{"formula": "hafnium sulfide (HfS2)", "sg": "No. 11", "case": "positive charge carriers (holes)", "xc": "HSE06 + SOC", "highest power factor over relaxation time (300 K) [×10¹⁰ W/(m K² s)]": 13, "highest power factor over relaxation time (600 K) [×10¹⁰ W/(m K² s)]": 40, "highest power factor over relaxation time (900 K) [×10¹⁰ W/(m K² s)]": 65}
{"formula": "CsGe2I7Rb2", "sg": "No. 12", "xc": "r²SCAN+rVV10", "energy above hull [meV/atom]": 19, "cohesive energy [eV/atom]": 2.75, "density [g/cm³]": 4.33, "formation energy with spin-orbit coupling [eV/atom]": -1.013}
{"formula": "B2CuF8Rb", "sg": "No. 148", "xc": "DFT-r2SCAN", "r2SCAN gap without the coupling [eV]": 2.17}
{"formula": "yttrium molybdenum nitride (YMoN3)", "sg": "No. 15", "xc": "DFT-r2SCAN", "energy above hull [meV/atom]": 0.0, "cohesive energy [eV/atom]": 5.94, "density [g/cm³]": 5.06}
{"formula": "intermetallic Ca2Cu3", "sg": "No. 64", "xc": "DFT-r2SCAN", "nearest neighbours (Cu–Cu) [Å]": 2.50, "nearest neighbours (Ca–Cu) [Å]": 3.01}
{"formula": "CoO16P4V3", "sg": "No. 1", "xc": "r²SCAN+U", "mean electron mass [m_e]": 5.50}
{"formula": "monoclinic HfO2", "case": "strontium substitutional on hafnium adjacent to a barium substitutional on hafnium (Sr_Hf–Ba_Hf)", "xc": "DFT-HSE06", "remark": "the host may rearrange around Ba_Hf–Sr_Hf(0); shallow levels aren't counted", "highest stable charge [e]": 0}
{"formula": "Co2Er4INiSi3", "sg": "No. 187", "xc": "DFT-r2SCAN", "remark": "4f moments left out; the magnetic order is undecided", "net moment [μB/atom]": 0.00}
{"formula": "intermetallic Ti2Au6In", "sg": "No. 12", "xc": "DFT-r2SCAN", "interband ε2 (0.5 eV)": 50, "interband ε2 (0.75 eV)": 39, "interband ε2 (1 eV)": 36, "interband ε2 (1.25 eV)": 30, "interband ε2 (1.5 eV)": 28, "interband ε2 (2 eV)": 24}
{"formula": "As2Ge2Se5", "sg": "No. 164", "xc": "HSE06 + SOC", "undoped conductivity over relaxation time (a, 600 K) [×10¹⁸ per Ω m s]": 0.025, "undoped conductivity over relaxation time (a, 900 K) [×10¹⁸ per Ω m s]": 0.37, "undoped conductivity over relaxation time (c, 600 K) [×10¹⁸ per Ω m s]": 0.0055, "undoped conductivity over relaxation time (c, 900 K) [×10¹⁸ per Ω m s]": 0.12}
{"formula": "intermetallic Sc4IrCoNi2", "sg": "No. 166", "xc": "DFT-PBEsol", "density of states within about 0.2 eV of the Fermi level [states/eV per atom]": 0.616}
{"formula": "CaAlGaSe4", "sg": "Ama2", "xc": "SOGGA11", "calculated smallest direct gap [eV]": 2.696}
{"formula": "hexagonal Ga2S3", "sg": "No. 169", "case": "nitrogen substitutional on sulfur (N_S), 6a position (0.0, 0.35, 0.87), optimal growth conditions for forming this defect", "xc": "r²SCAN with HSE06 band edges", "remark": "further charges may be stable", "formation energy with Fermi level at valence band top (charge 0) [eV]": 2.25, "formation energy with Fermi level at valence band top (charge -1) [eV]": 2.88}
{"formula": "intermetallic TiRu4Pt", "sg": "No. 216", "case": "fixed TiCo4Pt cell", "xc": "DFT-r2SCAN", "lowest optical phonon at the zone centre (negative if imaginary) [cm⁻¹]": -143.4}
{"formula": "SbSeTe2Y4", "sg": "No. 10", "xc": "r²SCAN+rVV10", "plasma frequency [eV]": 3.61, "rms Fermi velocity [×10⁵ m/s]": 5.74, "resistivity times mean free path [×10⁻¹⁶ Ω m²]": 23.0, "lowest plasma frequency [eV]": 3.13, "highest plasma frequency [eV]": 3.92, "resistivity times mean free path along best axis [×10⁻¹⁶ Ω m²]": 19.7}
{"formula": "V2O5(001)/SnF3(111) heterojunction", "xc": "r²SCAN+rVV10 with HSE06 band edges", "valence offset (film less substrate) [eV]": -2.03, "conduction offset (film less substrate) [eV]": -3.17}
{"formula": "NaAt·2H2O", "sg": "P-1", "xc": "DFT-HSE06", "calculated band gap [eV]": 3.99}
{"formula": "magnesium titanium oxide (MgTiO3)", "sg": "No. 155", "case": "ordered, space group R32, 75% unlike pairs", "xc": "RPA@r²SCAN", "energy relative to the R-3 order with 25% unlike pairs [meV/atom]": 54.47}
{"formula": "lead magnesium neptunium oxide (PbMgNpO6)", "sg": "No. 163", "xc": "DFT-r2SCAN", "mean Bader basin volume (Pb) [Å³]": 14.2, "mean Bader basin volume (Mg) [Å³]": 4.6, "mean Bader basin volume (Np) [Å³]": 13.9, "mean Bader basin volume (O) [Å³]": 13.7}
{"formula": "amorphous titanium lanthanum oxide (Ti0.68La0.32O1.84)", "xc": "r²SCAN+rVV10", "remark": "a learned potential made the glass; this method failed its lab check; its conductivities tend to be low", "Allen-Feldman thermal conductivity (600 K) [W/(m K)]": 1.11}
{"formula": "Ba3Zr2S7", "sg": "I4/mmm", "xc": "HSE06 + SOC", "undoped Seebeck coefficient (a, 600 K) [μV/K]": -911, "undoped Seebeck coefficient (a, 900 K) [μV/K]": -608, "undoped Seebeck coefficient (c, 600 K) [μV/K]": 1259, "undoped Seebeck coefficient (c, 900 K) [μV/K]": 921}
{"formula": "tin nickel selenide (SnNi2Se3)", "sg": "No. 164", "case": "(0001) surface, 5.1 Å thick film", "xc": "DFT-r2SCAN", "calculated band gap [eV]": 0.00}
{"formula": "intermetallic TiPd2Pt", "sg": "No. 63", "xc": "DFT-r2SCAN", "mean Bader basin volume (Ti) [Å³]": 9.3, "mean Bader basin volume (Pd) [Å³]": 15.8, "mean Bader basin volume (Pt) [Å³]": 18.7}
{"formula": "S", "sg": "No. 154", "case": "electron carriers", "xc": "r²SCAN + SOC", "Seebeck coefficient at 600 K (doping 1e+18 per cm³) [μV/K]": -665, "Seebeck coefficient at 600 K (doping 1e+19 per cm³) [μV/K]": -467, "Seebeck coefficient at 600 K (doping 1e+20 per cm³) [μV/K]": -271, "Seebeck coefficient at 600 K (doping 1e+21 per cm³) [μV/K]": -94}